Computed values

At the PBE+D3(BJ) level, In2SeS in R3m, rhombohedral shows a unit cell volume (hexagonal axes) of 329.2 Å³, a number of formula units Z of 3 and a volume per atom of 27.44 Å³.
According to HSE06, ordered Cd0.125Zn0.875O in P3m1, trigonal has a unit cell volume (16 atoms) of 198.7 Å³.
At the r2SCAN+rVV10 level, ZrIr4S8 in P-3m1, trigonal shows a unit cell volume of 240.6 Å³ and a number of atoms in the cell of 13.
According to r2SCAN+rVV10, Sr3Ir2O7 in P2/c has a unit cell volume of 314.4 Å³ and a number of atoms in the cell of 24.
According to r2SCAN+rVV10, cubic perovskite CsHgF3 in Pm-3m has a unit cell volume of 94.65 Å³ and a number of atoms in the cell of 5.
According to r²SCAN, BaAg2SiS4 in I222 has a unit cell volume of 371.0 Å³, a number of formula units Z of 2 and a volume per atom of 23.19 Å³.
According to r²SCAN, YScMgAg in F-43m has a unit cell volume (16 atoms) of 375.7 Å³.
According to RPBE, gallium nitride has a unit cell volume of 48.10 Å³ and a number of formula units Z of 2.
According to r2SCAN+rVV10, GaSbO3 in R3m, rhombohedral has a unit cell volume (hexagonal axes, Z = 3) of 186.6 Å³.
According to r²SCAN, L10 AgAu in P4/mmm has a unit cell volume of 34.72 Å³ and a number of formula units Z of 1.
At the MACE-MPA-0 (machine-learned potential) level, TiCo3O6 in R3, rhombohedral shows a unit cell volume (hexagonal axes) of 301.9 Å³ and a number of atoms in the cell of 30.
According to LDA, Sb3S4 in R-3m has a unit cell volume (hexagonal axes, 21 atoms) of 481.0 Å³ and a volume per atom of 22.91 Å³.